Q: What does HSE06+D3 give for TiCoSn in F-43m?
A: The cell volume is 201.5 Å³ and the number of atoms in the cell is 12.

Q: What does r2SCAN give for Ta2AgPd3Cu2 in I4/mmm?
A: The conventional cell volume (Z = 4) is 479.4 Å³ and the volume per atom is 14.98 Å³.

Task: estimate the PBE result for monoclinic Ge2SiSn in Cm.
Answer: volume of the conventional unit cell 412.9 Å³ and number of formula units Z 4

Q: What does PET-OMat-S (machine-learned potential) give for RbCrTeO6 in P312?
A: The unit-cell volume (9 atoms) is 148.7 Å³ and the volume per atom is 16.52 Å³.

Task: estimate the EAM (force field) result for cubic AlPb3 in Pm-3m.
Answer: unit cell volume (Z = 1) 109.5 Å³

Q: What does MACE-MPA-0 (machine-learned potential) give for NiTi2 in P-3m1?
A: The unit cell volume (3 atoms) is 44.41 Å³ and the volume per atom is 14.80 Å³.

Task: estimate the MACE-MPA-0 (machine-learned potential) result for tetragonal Li2O6TiW in P4/m.
Answer: cell volume (10 atoms) 110.2 Å³

Task: estimate the PBEsol result for Mn2Co3NiAu2N in Fmm2.
Answer: conventional cell volume 416.8 Å³, number of atoms in the cell 36 and volume per atom 11.58 Å³

Q: What does LDA give for alpha-GeTe in R3m?
A: The volume of the unit cell (hexagonal axes) is 153.4 Å³ and the number of formula units Z is 3.

Q: What does HSEsol+SOC give for monoclinic As3La6PSe2 in C2?
A: The unit-cell volume is 671.1 Å³ and the number of atoms in the cell is 24.

Q: What does r2SCAN give for rhombohedral Mg2Ni3Sn2 in R3m?
A: The volume of the unit cell (hexagonal axes, Z = 3) is 335.4 Å³.

Q: What does SCAN give for ErAu2 in I4/mmm?
A: The volume of the unit cell (6 atoms) is 118.4 Å³.

Q: What does r2SCAN give for tetragonal B2MnMo2 in P4/mbm?
A: The cell volume (Z = 2) is 106.6 Å³.

Task: estimate the PET-OMat-S (machine-learned potential) result for tetragonal C3Si2 in I-4m2.
Answer: cell volume (Z = 4) 190.8 Å³

Task: estimate the HSE06 result for Cu2MgSnS4 in I-42m.
Answer: conventional cell volume 334.4 Å³ and number of formula units Z 2

Task: estimate the r²SCAN+D3(BJ) result for NbS2F2 in P-1.
Answer: conventional cell volume (Z = 2) 165.8 Å³

Task: estimate the r2SCAN result for NiAuGa4 in P4/mmm.
Answer: unit-cell volume 100.2 Å³ and number of atoms in the cell 6

Task: estimate the rev-vdW-DF2 result for In2Ta4MoSe10 in P-3m1.
Answer: unit cell volume 373.3 Å³ and number of atoms in the cell 17

Q: What does r2SCAN give for hexagonal AlCo3MoNb3 in P-6m2?
A: The unit cell volume (8 atoms) is 115.5 Å³.

Q: What does PBEsol give for orthorhombic Se2SnTeZn2 in Imm2?
A: The cell volume (12 atoms) is 267.1 Å³ and the volume per atom is 22.26 Å³.

Task: estimate the r2SCAN result for cubic Ba2O6SnZr in Fm-3m.
Answer: conventional cell volume (Z = 4) 578.3 Å³

Q: What does r²SCAN+rVV10 give for TlGeI2Br in I4cm?
A: The cell volume is 732.4 Å³, the number of atoms in the cell is 20 and the volume per atom is 36.62 Å³.

Task: estimate the r2SCAN result for alpha-O2Pb.
Answer: unit cell volume (Z = 4) 164.5 Å³

Task: estimate the r2SCAN result for monoclinic Pt3W in C2/m.
Answer: conventional cell volume 730.6 Å³ and number of formula units Z 12